Computed values

Crystal; Symmetry; System; Theory; Remark; Result
rhombohedral MgO3Pt; R3c; -; r2SCAN; signs depend on the cell's orientation; "Pockels tensor component r33 -1.84 pm/V; Pockels tensor component r22 1.27 pm/V; Pockels tensor component r51 0.61 pm/V; Pockels tensor component r13 -0.05 pm/V"
Fm-3m RbBr(100) on P-3m1 Ge2As2Te5(0001); -; -; r²SCAN+rVV10 with HSE06 band edges; -; "valence band offset (film relative to the substrate) -2.03 eV; conduction band offset (film relative to the substrate) 2.88 eV"
orthorhombic Co6Ge6Y; Immm; -; r2SCAN; -; "yttrium 4d density of states at the Fermi energy per eV per yttrium atom 0.16; cobalt 3d density of states at the Fermi energy per eV per cobalt atom 0.31; germanium 4s density of states at the Fermi energy per eV per germanium atom 0.006; germanium 4p density of states at the Fermi energy per eV per germanium atom 0.086"
orthorhombic HRuSc; Pmma; -; r2SCAN; -; "real part of the dielectric function at 633 nm 5.6; imaginary part of the dielectric function at 633 nm 21"
Cs2TeI6; Fm-3m; -; r²SCAN+rVV10; -; "per-axis rms displacement of Cs atoms from equilibrium at 298 K 0.215 Å; per-axis rms displacement of Te atoms from equilibrium at 298 K 0.150 Å; per-axis rms displacement of I atoms from equilibrium at 298 K 0.203 Å"
orthorhombic IrRh2Zn8; Immm; -; r2SCAN; -; resistivity–mean free path product along the worst axis 33.2 ×10⁻¹⁶ Ω m²
monoclinic F5ScZn; C2/c; holes; r²SCAN+SOC; -; "thermopower at 900 K for a doping level of 1e+18 cm⁻³ 800 μV K⁻¹; thermopower at 900 K for a doping level of 1e+19 cm⁻³ 602 μV K⁻¹; thermopower at 900 K for a doping level of 1e+20 cm⁻³ 404 μV K⁻¹; thermopower at 900 K for a doping level of 1e+21 cm⁻³ 207 μV K⁻¹"
cubic Ca3F8Sr; Pm-3m; -; r2SCAN; -; "Ca–F nearest-neighbor distance 2.38 Å; Sr–F nearest-neighbor distance 2.45 Å"
BiPdSe; P213; -; PBEsol+SOC; -; "Δ_SC 0.032 meV; London length λ_L 79 nm; superconducting coherence length 1900 nm; electronic specific heat coefficient γ including electron-phonon enhancement 4.7 mJ/(K² mol of formula units); D(E_F) including both spins 0.48 per eV per atom; unscreened plasma energy ħω_pl 3.0 eV"
monoclinic P7Sr; P2_1/c; -; r2SCAN; -; V/N 22.1 Å^3/atom
tetragonal HgK2SnTe4; I-42m; gap: HSE06, wavelength: 589, thickness: 500; r²SCAN with independent particles and HSE06's gap, where absorption reaches 1 per μm; by direct transitions alone, 0.55 eV above the indirect gap; photon energy at α = 1 × 10⁴ cm⁻¹ 1.75 eV
orthorhombic As3InSr3; Cmce; -; r²SCAN+rVV10; -; "avg. Bader vol. (Sr) 21.1 Å3; avg. Bader vol. (In) 20.5 Å3; avg. Bader vol. (As) 42.6 Å3"